Crystal & Symmetry & Functional & Result \\
\hline
AsNa$_{3}$S$_{4}$ & #31 & r²SCAN & conventional cell volume 432.6 Å³; number of formula units Z 2 \\
BiBr$_{2}$CuTe & #164 & HSEsol & conventional cell volume 301.5 Å³; number of formula units Z 2; volume per atom 30.15 Å³ \\
GaInSe$_{3}$ & #8 & LDA & unit-cell volume (Z = 4) 472.0 Å³ \\
AgO & #15 & MACE-MPA-0 (machine-learned potential) & conventional cell volume 255.1 Å³; number of atoms in the cell 16; volume per atom 15.95 Å³ \\
VTaO4 & P-4m2 & GGA-PBEsol & conventional cell volume (6 atoms) 58.84 Å³ \\
LiNbS$_{3}$ & #161 & GGA-PBE & volume of the unit cell (hexagonal axes, Z = 6) 590.0 Å³; volume per atom 19.67 Å³ \\
In$_{5}$Ti$_{3}$ & #47 & r²SCAN & volume of the unit cell 159.3 Å³; number of atoms in the cell 8 \\
C$_{4}$H$_{6}$Se$_{4}$ & #14 & r2SCAN+D3(BJ) & unit cell volume 360.5 Å³; number of atoms in the cell 28; volume per atom 12.88 Å³ \\
K4 Na4 O1 S1 Se2 & #107 & Hartree-Fock & cell volume V (24 atoms) 674.1 Å³ \\
BaAuInGa2 & Imm2 & MACE-MPA-0 (machine-learned potential) & volume of the conventional unit cell (10 atoms) 252.1 Å³; volume per atom 25.21 Å³ \\
Hf$_{2}$NaS$_{4}$ & #10 & r2SCAN+rVV10 & cell volume V (Z = 1) 151.6 Å³ \\
Y2CI2 & R-3m & r2SCAN+D4 & cell volume (hexagonal axes) 409.3 Å³; number of atoms in the cell 15 \\
B33 CuZr & - & r²SCAN & unit cell volume 139.2 Å³; number of atoms in the cell 8; volume per atom 17.40 Å³ \\
Sr$_{2}$Te$_{3}$ & #2 & PET-MAD-S 1.6 (machine-learned potential) & unit cell volume 188.6 Å³; number of atoms in the cell 5 \\
InTe & #160 & PBE+D3(BJ) & unit-cell volume (hexagonal axes, 12 atoms) 422.0 Å³ \\
calcium-ferrite-type CaGa$_{2}$O$_{4}$ & - & r²SCAN & unit cell volume 287.3 Å³; number of atoms in the cell 28 \\
Al$_{4}$V & #87 & HSE & unit cell volume 149.3 Å³; number of formula units Z 2 \\
O$_{3}$Rb$_{2}$Te & #12 & r²SCAN & volume of the unit cell (Z = 4) 561.8 Å³ \\
IrRu$_{3}$Si$_{4}$ & #6 & GGA-PBE & cell volume V 109.9 Å³; number of formula units Z 1 \\
C$_{2}$FTi$_{3}$ & #115 & GGA-PBE & unit cell volume (Z = 1) 70.16 Å³ \\
BaBiKO$_{4}$ & #107 & r2SCAN+rVV10 & unit-cell volume (14 atoms) 237.0 Å³ \\
LaFeNi8Ge4 & Fmm2 & r²SCAN & volume of the conventional unit cell (Z = 8) 1488 Å³; volume per atom 13.29 Å³ \\
Ag$_{2}$BiS$_{4}$Sc & #10 & HSE & unit-cell volume (Z = 1) 168.3 Å³ \\
GeNi$_{2}$Pd$_{2}$Si & #99 & r²SCAN & unit cell volume 78.20 Å³; number of atoms in the cell 6 \\